Simulation summary

compound & space group & method & result \\
\hline
K2SrP4O12 & I-4 & DFT (r2SCAN) & effective hole mass parallel to the ab plane 32 m_0; hole effective mass along the c axis 13 m_0 \\
Na$_2$Ba$_2$B$_{10}$O$_{17}$(OH)$_2$ & C2, no. 5 & DFT (r2SCAN) & hole effective mass perpendicular to the bc plane 8.7 m_0; effective mass of holes in the b direction 25 m_0 \\
RbLu(SeO$_3$)$_2$ & P6$_3$mc, no. 186 & DFT (r2SCAN) & effective hole mass parallel to the ab plane 4.6 m_0; hole effective mass along the c axis 2.0 m_0 \\
BaPb(CO$_3$)$_2$ & C2/c, no. 15 & DFT (r2SCAN) & effective mass of holes in the b direction 1.9 m_0; hole effective mass along [101] 2.5 m_0 \\
NaBi$_2$RhO$_6$ & R3, no. 146 & DFT (r2SCAN) & effective hole mass parallel to the ab plane 1.2 m_0; hole effective mass along the c axis 3.5 m_0 \\
Na2MgZn2Se4 & C2/m & DFT (r2SCAN) & hole effective mass along the c axis 0.30 m_0; effective mass of holes in the b direction 4.0 m_0; hole effective mass perpendicular to the bc plane 27 m_0 \\
RaPb2BrF5 & P4/nmm & DFT (r2SCAN) & effective hole mass parallel to the ab plane 1.6 m_0 \\
SrScBS$_4$ & P2$_1$/m, no. 11 & DFT (r2SCAN) & effective mass of holes in the b direction 0.32 m_0; hole eff. mass (10° from ab-plane normal) 1.9 m_0; hole eff. mass (10° from a) 4.1 m_0 \\
Ni$_2$V$_2$O$_7$ & P2$_1$/c, no. 14 & r2SCAN+U & hole eff. mass (3° from a) 3.8 m_0; effective mass of holes in the b direction 7.8 m_0; hole eff. mass (3° from ab-plane normal) 25 m_0 \\
Na$_3$PdSc$_3$O$_8$ & R$\bar{3}$m, no. 166 & DFT (r2SCAN) & effective hole mass parallel to the ab plane 1.6 m_0; hole effective mass along the c axis 26 m_0 \\
FeV(PO$_4$)$_2$F$_2$ & P$\bar{1}$, no. 2 & r2SCAN+U & hole eff. mass (4° from [01$\bar{1}$]) 1.4 m_0; hole eff. mass (22° from [1$\bar{1}$$\bar{1}$]) 13 m_0; hole eff. mass (12° from [111]) 20 m_0 \\
NaTlOsF$_6$ & P312, no. 149 & DFT (r2SCAN) & hole effective mass along the c axis 36 m_0 \\
BaSnAs$_2$ & I$\bar{4}$2d, no. 122 & r2SCAN+rVV10 & effective hole mass parallel to the ab plane 0.58 m_0; hole effective mass along the c axis 0.15 m_0 \\
Sn$_2$Sb$_2$Se$_5$ & P$\bar{3}$m1, no. 164 & r2SCAN+rVV10 & effective hole mass parallel to the ab plane 0.34 m_0; hole effective mass along the c axis 0.18 m_0 \\
La$_6$TcO$_{12}$ & R$\bar{3}$, no. 148 & DFT (r2SCAN) & effective hole mass parallel to the ab plane 9.3 m_0; hole effective mass along the c axis 9.2 m_0 \\
CaGeF$_6$ & R$\bar{3}$, no. 148 & DFT (r2SCAN) & effective hole mass parallel to the ab plane 46 m_0; hole effective mass along the c axis 30 m_0 \\